Computed values

hybrid DFT (HSE06) gives the (F_O–V_In) defect complex in bixbyite indium oxide (Ia3̄) (remark: the host may rearrange around F_O–v_In(+1)) an Eb (Fermi energy at mid-gap, isolated defects minus complex) of 0.84 eV. hybrid DFT (HSE06) gives a vacancy of Cd next to interstitial H in zinc-blende CdTe (F-43m) an Eb (V_Cd× + Hᵢ• → (V_Cd-Hᵢ)•, isolated defects minus complex) of 0.80 eV and an Eb (V_Cd′′ + Hᵢ• → (V_Cd-Hᵢ)′, isolated defects minus complex) of 1.31 eV. hybrid DFT (HSE06) gives the (S_O–Liᵢ) defect complex in zinc oxide (remark: the host may rearrange around S_O(+2)) an Eb (Fermi energy at the valence band edge, isolated defects minus complex) of -0.02 eV. hybrid DFT (HSE06) gives Al on Zr's site next to La on Hf's site in HfZrO4 (Pc) (an ordered alloy) (remark: the host may rearrange around Al_Zr–La_Hf(+2); the host may rearrange around Al_Zr(+1); the host may rearrange around La_Hf(+1)) an Eb (Al_Zr• + La_Hf• → (Al_Zr-La_Hf)••, isolated defects minus complex) of 1.34 eV.